Simulation summary

r²SCAN predicts that the Mössbauer signal from 119Sn nuclei in tetragonal SrPdIn2Sn [I4mm, No. 107] has a Sn isomer shift relative to CaSnO3 or SnO2 of 2.04 mm/s, a QS(Sn) of 0.29 mm/s, a principal component of the electric field gradient at the tin site of -3.48 ×10²¹ V/m² and an electric field gradient asymmetry η at the tin nucleus of 0.00.
r²SCAN gives the Mössbauer signal from 119Sn nuclei in tetragonal Au2SnSb [P4/mmm, No. 123] a Sn isomer shift relative to CaSnO3 or SnO2 of 2.46 mm/s, a QS(Sn) of -0.10 mm/s, a principal component of the electric field gradient at the tin site of 1.21 ×10²¹ V/m² and an electric field gradient asymmetry η at the tin nucleus of 0.00.
r²SCAN gives the 119Sn Mössbauer spectrum of Sc4ZnSnN2 [P-6m2] a Sn isomer shift relative to CaSnO3 or SnO2 of 2.13 mm/s, a QS(Sn) of 2.70 mm/s, a principal component of the electric field gradient at the tin site of -32.6 ×10²¹ V/m² and an electric field gradient asymmetry η at the tin nucleus of 0.00.
r²SCAN predicts that the Mössbauer signal from 119Sn nuclei in tetragonal Mn3Pd4Sn [I4/mmm, No. 139] has a Sn isomer shift relative to CaSnO3 or SnO2 of 1.51 mm/s, a QS(Sn) of -0.03 mm/s, a principal component of the electric field gradient at the tin site of 0.39 ×10²¹ V/m² and an electric field gradient asymmetry η at the tin nucleus of 0.00.
r²SCAN gives the 119Sn Mössbauer spectrum of RbCeSn2Br8 [P-1] a Sn isomer shift relative to CaSnO3 or SnO2 of 3.91 mm/s, a QS(Sn) of 1.07 mm/s, a principal component of the electric field gradient at the tin site of -12.7 ×10²¹ V/m² and an electric field gradient asymmetry η at the tin nucleus of 0.24.
r2SCAN+rVV10 gives the Mössbauer signal from 119Sn nuclei in trigonal TlSnVBr6 [P312, No. 149] a Sn isomer shift relative to CaSnO3 or SnO2 of 3.39 mm/s, a QS(Sn) of -0.15 mm/s, a principal component of the electric field gradient at the tin site of 1.75 ×10²¹ V/m² and an electric field gradient asymmetry η at the tin nucleus of 0.00.
r²SCAN gives the 119Sn Mössbauer spectrum of YGa2Sn [P4/mmm] a Sn isomer shift relative to CaSnO3 or SnO2 of 2.16 mm/s, a QS(Sn) of -1.33 mm/s, a principal component of the electric field gradient at the tin site of 16.1 ×10²¹ V/m² and an electric field gradient asymmetry η at the tin nucleus of 0.00.
r2SCAN+rVV10 predicts that the Mössbauer signal from 119Sn nuclei in orthorhombic Sr2GaSnSe5 [Cmc2_1, No. 36] has a Sn isomer shift relative to CaSnO3 or SnO2 of 2.75 mm/s, a QS(Sn) of 0.34 mm/s, a principal component of the electric field gradient at the tin site of -3.96 ×10²¹ V/m² and an electric field gradient asymmetry η at the tin nucleus of 0.40.
r²SCAN gives the Mössbauer signal from 119Sn nuclei in tetragonal HfPt9Sn2 [P4/mmm, No. 123] a Sn isomer shift relative to CaSnO3 or SnO2 of 1.43 mm/s, a QS(Sn) of -0.11 mm/s, a principal component of the electric field gradient at the tin site of 1.32 ×10²¹ V/m² and an electric field gradient asymmetry η at the tin nucleus of 0.00.
r²SCAN gives the Mössbauer signal from 119Sn nuclei in trigonal Ra3MnSn2O9 [P-3m1, No. 164] a Sn isomer shift relative to CaSnO3 or SnO2 of 0.15 mm/s, a QS(Sn) of 0.02 mm/s, a principal component of the electric field gradient at the tin site of -0.25 ×10²¹ V/m² and an electric field gradient asymmetry η at the tin nucleus of 0.01.
r²SCAN predicts that the 119Sn Mössbauer spectrum of Nb6InSn [Pm-3] has a Sn isomer shift relative to CaSnO3 or SnO2 of 1.41 mm/s and a QS(Sn) of 0.00 mm/s.
r²SCAN predicts that the Mössbauer signal from 119Sn nuclei in monoclinic YCoSn [C2/m, No. 12] has a Sn isomer shift relative to CaSnO3 or SnO2 of 1.71 mm/s, a QS(Sn) of 1.55 mm/s, a principal component of the electric field gradient at the tin site of 16.3 ×10²¹ V/m² and an electric field gradient asymmetry η at the tin nucleus of 0.99.